Calculated properties

DFT (r2SCAN) gives ZnCuLa (space group C2/m) a hyperbolic window width of 0.00 eV and a mean interband ε″ (800–2500 nm) of 45.

hybrid DFT (HSE06) gives As_P in Tl3PO4 (space group P6_3) (1 in 4) a calculated largest energy gap near the Fermi level of 3.420 eV and a calculated energy gap between occupied and unoccupied states of 3.420 eV.

DFT (r2SCAN) predicts that EuCO2Cl (space group C2/m) has a principal component of the electric field gradient at the oxygen site of -12.3 ×10²¹ V/m², an EFG asymmetry (O) of 0.71, a magnitude of CQ(O) of 7.61 MHz, a max. NQR freq. (O) of 2.11 MHz, a principal component of the electric field gradient at the chlorine site of -2.07 ×10²¹ V/m² and an EFG asymmetry (Cl) of 0.07.

r2SCAN shifted to the HSE06 gap predicts that Sr3Ta6Si4O26 (space group P-62m) has a refractive index at 589 nm (E ⊥ c) of 1.89 and a RI at 589 nm (along c) of 2.01.

DFT (r2SCAN) predicts that Ga8Pd2Ni (space group C2/m) has an unscreened free-carrier plasma energy ħω_p of 5.73 eV, a minimum unscreened plasma energy over polarizations of 5.35 eV, a lowest bulk plasmon energy of 14.72 eV, a plasmonic quality factor −ε1/ε2 at 633 nm of 0.55, a solar absorptance of an opaque sample of 29 % and a visible transmittance T_vis at a film thickness of 10 nm of 17 %.

DFT (r2SCAN) predicts that Ga4InPt3Y2 (space group P-4m2) has a DOS at the Fermi level (SOC included) of 0.46 per eV per atom.

r2SCAN with HSE06 band edges predicts that V_Se in Zn3Mg2SeS4 (space group I-4m2) (in the growth that favours it most) (remark: further charges may be stable) has a defect formation energy at the valence band maximum (q = +2) of -1.02 eV, a defect formation energy at the valence band maximum (q = +1) of 0.74 eV, a defect formation energy at the valence band maximum (q = 0) of 2.45 eV, a defect formation energy at the valence band maximum (q = -1) of 5.81 eV and a defect formation energy at the valence band maximum (q = -2) of 10.30 eV.

RPA@r2SCAN gives TiCaN2 (space group I-42d) (remark: doubtful: it includes the strain energy of another functional's geometry) an enthalpy of formation of -1.3 eV atom⁻¹.

r2SCAN with HSE06 band edges gives Yb3Si5 in contact with ZnS(001) (remark: this method failed a lab check: a barrier's change between two contacts on one III–V crystal; this method failed a lab check: a barrier's change between two nitrides or other such compounds on Si or Ge) a Schottky barrier height for electrons of 0.523 eV and a Schottky barrier height for holes of 2.84 eV.

DFT (r2SCAN) gives Ca on AlGaN2(000-1) an interface energy per unit area of -0.04 J/m2.

DFT (r2SCAN) gives ZrAgF6 (space group P-1) an elastic tensor component C45 of -1.8 GPa, an elastic tensor component C46 of 5.2 GPa and an elastic tensor component C56 of 11.7 GPa.

r2SCAN+U predicts that Ba3CrB3O9 (space group R-3) has a calculated electronic band gap of 3.2 eV.

r2SCAN+rVV10 predicts that PuTh2K2Te6 (space group C2/m) has an enthalpy of formation of -1.4 eV atom⁻¹.

DFT (r2SCAN) gives MgAg2F4 (space group Cmmm) (remark: elastically unstable) an elastic tensor component C11 of 88.0 GPa, an elastic tensor component C12 of 71.7 GPa, an elastic tensor component C13 of 34.2 GPa, an elastic tensor component C22 of 198 GPa, an elastic tensor component C23 of 68.7 GPa and an elastic tensor component C33 of 110 GPa.

hybrid DFT (HSE06) gives Hg(CN)2 (space group I-42d) a calculated smallest direct band-gap energy Eg,dir of 6.22 eV and a calculated electronic band gap Eg with SOC included of 5.85 eV.

r2SCAN + SOC predicts that Ba3In2O6 (space group I4/mmm) has an intrinsic thermopower at 900 K with a scattering rate proportional to the density of states of -747 μV K⁻¹.